Calculated properties

With PET-OMat-S (machine-learned potential), we obtain for FeCoCd (space group P63/mmc) a unit cell volume of 86.10 Å³, a number of atoms in the cell of 6 and a volume per atom of 14.35 Å³.
Calculations on Pt2Mo-type Ni2Mo (space group Immm) with GGA-PBE yield a conventional cell volume of 73.67 Å³ and a number of formula units Z of 2.
With revTPSS, we obtain for Heusler MnCo2Ge a unit cell volume (Z = 4) of 180.8 Å³.
With r²SCAN, we obtain for orthorhombic GaPt2Ca2 (space group Immm) a conventional cell volume (Z = 2) of 211.2 Å³ and a volume per atom of 21.12 Å³.
With r²SCAN, we obtain for rhombohedral ScCaO2 (space group R-3m) a conventional cell volume (hexagonal axes) of 145.6 Å³, a number of formula units Z of 3 and a volume per atom of 12.13 Å³.
Calculations on tetragonal Ge4SSe2Te (space group I-42m) with PET-OMat-S (machine-learned potential) (remark: doubtful: it relaxed to a cell whose proportions differ from the given one's by over 8%) yield a unit cell volume of 487.3 Å³ and a number of formula units Z of 2.
With GFN1-xTB (tight binding), we obtain for Ga4AsP2Sb (space group I-4) a cell volume of 388.0 Å³, a number of formula units Z of 2 and a volume per atom of 24.25 Å³.
Calculations on La3Pt2Cu (space group Cmcm) with r2SCAN+rVV10 yield a cell volume of 598.8 Å³ and a number of atoms in the cell of 24.